Computed values

- TiPaO₄ (space group P2/c): HSE06 theoretical minimum vertical gap between the valence and conduction bands 1.48 eV, theoretical E_g^SOC 1.40 eV